Simulation summary

Calculations on Bi$_4$Pt$_3$Rh in P2/m with DFT (r2SCAN) yield an energy above hull (E$_{hull}$) of 5 meV per atom, a cohesive energy of the solid of 4.20 eV atom⁻¹, a N(E$_F$) of 0.44 per eV per atom, a γ$_{band}$ of 8.32 mJ/(mol K²), a volumetric mass density of 14.04 g cm⁻³ and an energy of formation including the spin-orbit interaction of -0.138 eV atom⁻¹.

Calculations on Ag$_6$Pd$_5$ in C2/m with DFT (r2SCAN) yield an energy above hull (E$_{hull}$) of 81 meV per atom, a cohesive energy of the solid of 3.42 eV atom⁻¹, a N(E$_F$) of 0.35 per eV per atom, a γ$_{band}$ of 9.0 mJ/(mol K²) and a volumetric mass density of 10.65 g cm⁻³.

With DFT (r2SCAN), we obtain for La2RhPd3In2 in P3m1 an energy above hull (E$_{hull}$) of 12 meV per atom, a cohesive energy of the solid of 4.61 eV atom⁻¹, a N(E$_F$) of 0.49 per eV per atom, a γ$_{band}$ of 9.20 mJ/(mol K²) and a volumetric mass density of 8.83 g cm⁻³.

Calculations on Pt$_3$Pd$_2$Rh$_2$ in C2/m with DFT (r2SCAN) yield an energy above hull (E$_{hull}$) of 25 meV per atom, a cohesive energy of the solid of 5.17 eV atom⁻¹, a N(E$_F$) of 1.28 per eV per atom, a γ$_{band}$ of 21.07 mJ/(mol K²), a volumetric mass density of 16.08 g cm⁻³ and an energy of formation including the spin-orbit interaction of -0.013 eV atom⁻¹.

With DFT (r2SCAN), we obtain for Au$_2$Pt$_4$Pd in Cmmm an energy above hull (E$_{hull}$) of 67 meV per atom, a cohesive energy of the solid of 4.79 eV atom⁻¹, a N(E$_F$) of 1.15 per eV per atom, a γ$_{band}$ of 18.97 mJ/(mol K²), a volumetric mass density of 18.93 g cm⁻³ and an energy of formation including the spin-orbit interaction of 0.015 eV atom⁻¹.

Calculations on Hg$_3$RbF$_9$ in P6/mmm with DFT (r2SCAN) yield an energy above hull (E$_{hull}$) of 62 meV per atom, a cohesive energy of the solid of 2.37 eV atom⁻¹, a N(E$_F$) of 0.31 per eV per atom, a γ$_{band}$ of 9.4 mJ/(mol K²), a volumetric mass density of 5.74 g cm⁻³ and an energy of formation including the spin-orbit interaction of -1.598 eV atom⁻¹.

With r²SCAN+rVV10, we obtain for Ag4Sn2Te5 in R-3m an energy above hull (E$_{hull}$) of 87 meV per atom, a cohesive energy of the solid of 3.01 eV atom⁻¹, a N(E$_F$) of 0.47 per eV per atom, a γ$_{band}$ of 12.2 mJ/(mol K²), a volumetric mass density of 6.78 g cm⁻³ and an energy of formation including the spin-orbit interaction of -0.081 eV atom⁻¹.

With DFT (r2SCAN), we obtain for Zn$_2$Pd$_3$Zr$_2$ in C2/m an energy above hull (E$_{hull}$) of 74 meV per atom, a cohesive energy of the solid of 4.39 eV atom⁻¹, a N(E$_F$) of 0.57 per eV per atom, a γ$_{band}$ of 9.31 mJ/(mol K²) and a volumetric mass density of 8.82 g cm⁻³.

Calculations on Zr$_7$P$_4$ in C2/m with DFT (r2SCAN) yield an energy above hull (E$_{hull}$) of 0.0 meV per atom, a cohesive energy of the solid of 6.14 eV atom⁻¹, a N(E$_F$) of 0.53 per eV per atom, a γ$_{band}$ of 13.8 mJ/(mol K²) and a volumetric mass density of 6.16 g cm⁻³.

Calculations on Rb2Ag2F5 in P4/mmm with DFT (r2SCAN) yield an energy above hull (E$_{hull}$) of 17 meV per atom, a cohesive energy of the solid of 3.33 eV atom⁻¹, a N(E$_F$) of 0.23 per eV per atom, a γ$_{band}$ of 4.77 mJ/(mol K²) and a volumetric mass density of 4.94 g cm⁻³.

Calculations on Ga$_4$Pd in P$\bar{4}$2$_1$c with DFT (r2SCAN) yield an energy above hull (E$_{hull}$) of 113 meV per atom, a cohesive energy of the solid of 3.26 eV atom⁻¹, a N(E$_F$) of 0.33 per eV per atom, a γ$_{band}$ of 3.90 mJ/(mol K²) and a volumetric mass density of 7.53 g cm⁻³.

With DFT (r2SCAN), we obtain for TaNbRuPt in Pmmm an energy above hull (E$_{hull}$) of 80 meV per atom, a cohesive energy of the solid of 7.08 eV atom⁻¹, a N(E$_F$) of 0.76 per eV per atom, a γ$_{band}$ of 7.20 mJ/(mol K²), a volumetric mass density of 14.87 g cm⁻³ and an energy of formation including the spin-orbit interaction of -0.492 eV atom⁻¹.

Calculations on BaSrCuAl in R3m with r²SCAN+rVV10 yield an energy above hull (E$_{hull}$) of 90 meV per atom, a cohesive energy of the solid of 3.12 eV atom⁻¹, a N(E$_F$) of 0.93 per eV per atom, a γ$_{band}$ of 8.80 mJ/(mol K²) and a volumetric mass density of 3.68 g cm⁻³.

Calculations on CeLa$_4$N$_5$ in I4 with DFT (r2SCAN) yield an energy above hull (E$_{hull}$) of 2 meV per atom, a cohesive energy of the solid of 5.93 eV atom⁻¹, a N(E$_F$) of 0.32 per eV per atom, a γ$_{band}$ of 7.6 mJ/(mol K²) and a volumetric mass density of 7.06 g cm⁻³.

Calculations on Ba8SnGe2 in C2/m with DFT (r2SCAN) yield an energy above hull (E$_{hull}$) of 87 meV per atom, a cohesive energy of the solid of 2.95 eV atom⁻¹, a N(E$_F$) of 0.38 per eV per atom, a γ$_{band}$ of 9.9 mJ/(mol K²), a volumetric mass density of 4.65 g cm⁻³ and an energy of formation including the spin-orbit interaction of -0.472 eV atom⁻¹.

With DFT (r2SCAN), we obtain for MoPd2 in Immm an energy above hull (E$_{hull}$) of 0.0 meV per atom, a cohesive energy of the solid of 4.69 eV atom⁻¹, a N(E$_F$) of 0.67 per eV per atom, a γ$_{band}$ of 4.74 mJ/(mol K²) and a volumetric mass density of 11.55 g cm⁻³.

Calculations on AuPdRhHf in Pmmm with DFT (r2SCAN) yield an energy above hull (E$_{hull}$) of 0.0 meV per atom, a cohesive energy of the solid of 5.62 eV atom⁻¹, a N(E$_F$) of 0.13 per eV per atom, a γ$_{band}$ of 1.20 mJ/(mol K²), a volumetric mass density of 15.1 g cm⁻³ and an energy of formation including the spin-orbit interaction of -0.804 eV atom⁻¹.

Calculations on V$_6$O$_{13}$ in C2/m with DFT (r2SCAN) yield an energy above hull (E$_{hull}$) of 0.0 meV per atom, a cohesive energy of the solid of 6.01 eV atom⁻¹, a N(E$_F$) of 0.23 per eV per atom, a γ$_{band}$ of 10.5 mJ/(mol K²) and a volumetric mass density of 3.95 g cm⁻³. Measurements on it find a density of 3.9 g/cm³ (monoclinic).

With DFT (r2SCAN), we obtain for Ir$_2$CoLa$_6$ in P2$_1$/c an energy above hull (E$_{hull}$) of 56 meV per atom, a cohesive energy of the solid of 5.16 eV atom⁻¹, a N(E$_F$) of 1.04 per eV per atom, a γ$_{band}$ of 22.05 mJ/(mol K²), a volumetric mass density of 7.84 g cm⁻³ and an energy of formation including the spin-orbit interaction of -0.417 eV atom⁻¹.

Calculations on Sr8RhGa2 in C2/m with DFT (r2SCAN) yield an energy above hull (E$_{hull}$) of 88 meV per atom, a cohesive energy of the solid of 2.51 eV atom⁻¹, a N(E$_F$) of 0.25 per eV per atom, a γ$_{band}$ of 6.6 mJ/(mol K²) and a volumetric mass density of 3.90 g cm⁻³.

With DFT (r2SCAN), we obtain for Rh$_3$Ca$_2$P$_3$ in Immm an energy above hull (E$_{hull}$) of 41 meV per atom, a cohesive energy of the solid of 4.93 eV atom⁻¹, a N(E$_F$) of 0.31 per eV per atom, a γ$_{band}$ of 5.84 mJ/(mol K²) and a volumetric mass density of 5.95 g cm⁻³.

With DFT (r2SCAN), we obtain for Sn$_3$In$_2$Rh$_6$B$_2$ in P$\bar{6}$2m an energy above hull (E$_{hull}$) of 13 meV per atom, a cohesive energy of the solid of 5.05 eV atom⁻¹, a N(E$_F$) of 0.29 per eV per atom, a γ$_{band}$ of 9.0 mJ/(mol K²), a volumetric mass density of 9.64 g cm⁻³ and an energy of formation including the spin-orbit interaction of -0.465 eV atom⁻¹.

With DFT (r2SCAN), we obtain for Ga$_3$Rh$_4$Sc in R$\bar{3}$m an energy above hull (E$_{hull}$) of 0.0 meV per atom, a cohesive energy of the solid of 5.19 eV atom⁻¹, a N(E$_F$) of 0.26 per eV per atom, a γ$_{band}$ of 4.96 mJ/(mol K²) and a volumetric mass density of 9.77 g cm⁻³.

Calculations on PtPd$_3$Ti$_2$ in Cmmm with DFT (r2SCAN) yield an energy above hull (E$_{hull}$) of 86 meV per atom, a cohesive energy of the solid of 5.25 eV atom⁻¹, a N(E$_F$) of 0.48 per eV per atom, a γ$_{band}$ of 6.84 mJ/(mol K²), a volumetric mass density of 11.18 g cm⁻³ and an energy of formation including the spin-orbit interaction of -0.682 eV atom⁻¹.